| crystal | symmetry | method | result |
|---|---|---|---|
| Fr3Br2F | Cmcm | r2SCAN+rVV10 | conventional cell volume (24 atoms) 991.2 Å³ |
| tetragonal Ba$_2$SrBi$_2$ | P4/mbm | r2SCAN+rVV10 | conventional cell volume 416.3 Å³; number of atoms in the cell 10 |
| monoclinic RbNaTe$_5$ | Cm | r²SCAN | conventional cell volume (14 atoms) 539.7 Å³; volume per atom 38.55 Å³ |
| monoclinic Ba$_2$(C$_2$O$_4$)$_2$·7H$_2$O | C2/c | r2SCAN+rVV10 | conventional cell volume 1364 Å³; number of formula units Z 4 |
| monoclinic Ba$_2$BiSbO$_5$ | P2$_1$ | r2SCAN+D4 | conventional cell volume (18 atoms) 325.2 Å³ |
| rock-salt ScN | Fm-3m | r2SCAN+rVV10 | conventional cell volume (Z = 4) 90.48 Å³ |
| trigonal InGa$_3$NSb$_3$ | P3m1 | r²SCAN | conventional cell volume 206.9 Å³; number of formula units Z 1 |
| cubic KBaHgBi | F$\bar{4}$3m | r²SCAN | conventional cell volume 595.5 Å³; number of atoms in the cell 16 |
| orthorhombic MnGaSi | Fdd2 | r²SCAN | conventional cell volume (Z = 8) 308.4 Å³ |
| monoclinic CuTiTaO$_5$ | P2$_1$/c | r²SCAN | conventional cell volume 435.2 Å³; number of formula units Z 4; volume per atom 13.60 Å³ |
| La4CoAg | P21/m | r²SCAN | conventional cell volume (Z = 2) 355.8 Å³ |
| perovskite MgGeO$_3$ | Pnma | GGA-PBEsol | conventional cell volume (Z = 4) 185.1 Å³ |
| Pd | Fm-3m | GGA-PBE | conventional cell volume (4 atoms) 61.37 Å³ |
| Li3PS2Se2 | P-421m | GGA-PBE | conventional cell volume (Z = 2) 346.4 Å³ |
| orthorhombic ordered Cd$_{0.8}$Hg$_{0.2}$S | Imm2 | r2SCAN+rVV10 | conventional cell volume 502.8 Å³; number of atoms in the cell 20 |
| orthorhombic YPd$_2$Si | Pnma | GGA-PBE | conventional cell volume 284.5 Å³; number of atoms in the cell 16 |
| ZnWO4 | P2/c | r2SCAN+rVV10 | conventional cell volume 130.1 Å³; number of atoms in the cell 12 |
| TaAgCo2 | P4/mmm | SevenNet-0 (machine-learned potential) | conventional cell volume 55.50 Å³; number of atoms in the cell 4; volume per atom 13.87 Å³ |
| tetragonal MgFe$_4$Rh$_5$ | P4/mmm | r²SCAN | conventional cell volume (10 atoms) 137.0 Å³ |
| CuAu-ordered Al$_{0.5}$Ga$_{0.5}$N | - | WC | conventional cell volume 44.66 Å³; number of atoms in the cell 4 |
| β-NaAlO$_2$ | - | r²SCAN | conventional cell volume 196.3 Å³; number of atoms in the cell 16 |
| MoRhAg | Imm2 | HSE | conventional cell volume (6 atoms) 90.18 Å³ |
| NbFeAl | Amm2 | r²SCAN | conventional cell volume 348.0 Å³; number of formula units Z 8 |
| L12 Pd$_3$Pb | - | HSE | conventional cell volume (Z = 1) 67.60 Å³; volume per atom 16.90 Å³ |